First-principles data

compound	space group	system	theory	Seebeck coefficient at 600 K (doping 1e+18 per cm³) [μV/K]	Seebeck coefficient at 600 K (doping 1e+19 per cm³) [μV/K]	Seebeck coefficient at 600 K (doping 1e+20 per cm³) [μV/K]	Seebeck coefficient at 600 K (doping 1e+21 per cm³) [μV/K]
orthorhombic Na₂PtO₃	Fddd, no. 70	holes	r²SCAN with spin–orbit coupling	788	590	392	197